First-principles data

tetragonal Ga8Sn (space group No. 139), (100)-oriented surface, film 8.7 angstroms in thickness | GGA-PBEsol | density of states within about 0.2 eV of the Fermi level 0.458 states/eV per atom
monoclinic Al2GaMg2 (space group No. 10), (001)-oriented surface, film 6.9 angstroms in thickness | GGA-PBEsol | density of states within about 0.2 eV of the Fermi level 0.417 states/eV per atom
Hf2SSe2Te (space group P3m1) | rev-vdW-DF2 | density of states within about 0.2 eV of the Fermi level 0.186 states/eV per atom
monoclinic FeSi2Zr2 (space group No. 12), -1.5% [001] uniaxial strain | LDA | density of states within about 0.2 eV of the Fermi level 0.547 states/eV per atom
monoclinic CoNi2PtSi4 (space group No. 6) | BLYP | density of states within about 0.2 eV of the Fermi level 0.276 states/eV per atom
Sn4PbSiN2 (space group P2/m) | HSE06 | density of states within about 0.2 eV of the Fermi level 0.358 states/eV per atom
CuFeSb, film with its surfaces parallel to the (100) planes, ~8 Å thick, outermost Cu replaced by Ag | HSE06 | density of states within about 0.2 eV of the Fermi level 0.230 states/eV per atom | spin polarisation near the Fermi level 51.32 % | largest spin moment on one atom 3.067 μB
orthorhombic AlCoNi (space group No. 63) | GGA-PBEsol | density of states within about 0.2 eV of the Fermi level 0.822 states/eV per atom | spin polarisation near the Fermi level -59.51 % | shear modulus (Hill average) 61.91 GPa | Young's modulus (Hill average) 167.5 GPa | largest spin moment on one atom 1.471 μB | Poisson's ratio (Hill average) 0.353
HfTaWN3 (space group P3m1) | GGA-PBEsol | density of states within about 0.2 eV of the Fermi level 0.388 states/eV per atom
BaPt4Si4, film with its surfaces parallel to the (100) planes, with a thickness of about 13 Å, orientation given in the ordered crystal's own axes | LDA | density of states within about 0.2 eV of the Fermi level 0.353 states/eV per atom
Y3Au2Ga (space group P4/mmm), +1.5% uniaxial strain along [100], other dimensions held | r2SCAN+SOC | density of states within about 0.2 eV of the Fermi level 0.529 states/eV per atom | energy relative to the unstrained cell 2.020 meV/atom | uniaxial stress, positive in tension 1.712 GPa
GeS4Sc5, film with its surfaces parallel to the (110) planes, ~12 Å slab cut parallel to {210} of the cubic parent structure, with Y occupying the outermost Sc sites | GGA-PBEsol | density of states within about 0.2 eV of the Fermi level 0.469 states/eV per atom
1T-NbS2 (space group No. 164), at 2 GPa | GGA-PBEsol | density of states within about 0.2 eV of the Fermi level 0.587 states/eV per atom | mean Fermi velocity 4.581 10⁵ m/s
trigonal Gd3SeTe2 (space group No. 164) | r²SCAN (remark: not the ground state) | density of states within about 0.2 eV of the Fermi level 0.789 states/eV per atom | spin polarisation near the Fermi level -18.54 % | largest spin moment on one atom 6.829 μB
hexagonal CuGe2La2Pd (space group No. 187) | LDA | density of states within about 0.2 eV of the Fermi level 0.653 states/eV per atom
monoclinic ordered W0.25Mo0.75N (space group No. 12), +2% [001] uniaxial strain | r²SCAN | density of states within about 0.2 eV of the Fermi level 0.403 states/eV per atom | energy relative to the unstrained cell 5.541 meV/atom | uniaxial stress, positive in tension 9.053 GPa
tetragonal Co2MoNi (space group No. 123) | MS1 (remark: doubtful: the average over energy may be far from the value at the Fermi level itself, and can even change the other way) | density of states within about 0.2 eV of the Fermi level 0.888 states/eV per atom
orthorhombic C3OSn4 (space group No. 65) | AM05 | density of states within about 0.2 eV of the Fermi level 0.193 states/eV per atom
orthorhombic LaZn4 (space group No. 63) | GGA-PBEsol | density of states within about 0.2 eV of the Fermi level 0.603 states/eV per atom
monoclinic CoSe2 (space group No. 12), at 3 GPa | GGA-PBEsol | density of states within about 0.2 eV of the Fermi level 0.318 states/eV per atom
orthorhombic AgCuInNi (space group No. 25), fixed CuAuAgIn cell | GGA-PBEsol | density of states within about 0.2 eV of the Fermi level 0.509 states/eV per atom
orthorhombic HfSn2 (space group No. 63), under biaxial strain of -0.75% in the (001) plane | AM05 | density of states within about 0.2 eV of the Fermi level 0.366 states/eV per atom | energy relative to the unstrained cell 1.004 meV/atom | mean in-plane stress, positive in tension -1.002 GPa
rhombohedral Mo2V2W (space group No. 166), (0001)-oriented surface, film 4.4 angstroms in thickness | HSE06 | density of states within about 0.2 eV of the Fermi level 0.716 states/eV per atom
cubic Ac2FeNaSe6 (space group No. 225) | optB88-vdW | density of states within about 0.2 eV of the Fermi level 0.852 states/eV per atom | largest spin moment on one atom 1.924 μB
tetragonal Mo7Ta (space group No. 123) | TPSS | density of states within about 0.2 eV of the Fermi level 0.526 states/eV per atom
Nb2C (space group P-3m1), -3.6% uniaxial strain along [0001] | WC | density of states within about 0.2 eV of the Fermi level 0.552 states/eV per atom | mean Fermi velocity 3.209 10⁵ m/s
TiSnTaS6 (space group P3m1), +1% uniaxial strain along [11-20] | N12 | density of states within about 0.2 eV of the Fermi level 0.329 states/eV per atom
rutile MoO2 (space group P42/mnm), (101) surface, 10.4 Å film | GGA-PBEsol | density of states within about 0.2 eV of the Fermi level 0.598 states/eV per atom | spin polarisation near the Fermi level 16.08 %
VO2 (space group C2/m), on the lattice of MnO2 | r²SCAN | density of states within about 0.2 eV of the Fermi level 0.364 states/eV per atom | spin polarisation near the Fermi level 100 % | largest spin moment on one atom 1.148 μB
Sc2Au3Ag (space group P4mm), (110) surface, 12.4 Å film | GGA-PBEsol | density of states within about 0.2 eV of the Fermi level 0.549 states/eV per atom
rhombohedral ordered Sn0.875Si0.125 (space group No. 160), +1.5% biaxial strain parallel to (11-20), zero out-of-plane strain | optB88-vdW | density of states within about 0.2 eV of the Fermi level 0.094 states/eV per atom
orthorhombic BaCa2Pb (space group No. 63) | WC | density of states within about 0.2 eV of the Fermi level 0.571 states/eV per atom